First-principles data

Na₂Mn₂(C₂O₄)₃·2H₂O (P2₁/c, No. 14)
functional: r2SCAN+U+rVV10
largest spin moment within a sphere: 4.24 μB
best other order less best altermagnet: -3.7 meV per magnetic atom